* NbSiSe (P4/nmm): DFT (LDA) unit-cell volume 104.5 Å³, number of formula units Z 2, volume per atom 17.42 Å³